compound	space group	method	result
Ga2Se2Te	No. 109	DFT (LDA)	cell volume 547.8 Å³; number of formula units Z 4
TaAu4	No. 87	DFT-PBEsol	cell volume 169.1 Å³; number of formula units Z 2
ordered Mg0.5Cd0.5Se	No. 156	vdW-DF	cell volume 117.3 Å³; number of atoms in the cell 4
ZrPt6Zn5	No. 65	PET-OMAD-S (machine-learned potential)	cell volume (24 atoms) 350.6 Å³
HfTa	No. 221	HISS	cell volume (2 atoms) 40.52 Å³; volume per atom 20.26 Å³
In2Ga6As6BiP	No. 44	DFT-PBEsol	cell volume 791.5 Å³; number of atoms in the cell 32; volume per atom 24.73 Å³
V2Rh3Ir3	No. 187	DFT-r2SCAN	cell volume (Z = 1) 108.7 Å³; volume per atom 13.59 Å³
Cs2ZnF5	No. 123	DFT-HSE06	cell volume 175.3 Å³; number of atoms in the cell 8
TaPtSe4	P2/m	PBE+D3(BJ)	cell volume 130.4 Å³; number of formula units Z 1; volume per atom 21.73 Å³
LaGa3	No. 221	LDA+U	cell volume 82.51 Å³; number of formula units Z 1; volume per atom 20.63 Å³
D024 HfPd3	P63/mmc	optPBE-vdW	cell volume (Z = 4) 259.8 Å³
Zn2SnPbSb4	No. 82	DFT-PBEsol	cell volume 506.9 Å³; number of atoms in the cell 16
Au2RuO3	No. 6	DFT-r2SCAN	cell volume (Z = 13) 1120 Å³
NiPd3Ge4	Pm	DFT-PBEsol	cell volume (Z = 1) 121.4 Å³
AlN	No. 194	MACE-MPA-0 (machine-learned potential)	cell volume (4 atoms) 33.64 Å³
K2YO6Br	No. 225	SCAN+rVV10	cell volume (Z = 4) 515.1 Å³; volume per atom 12.88 Å³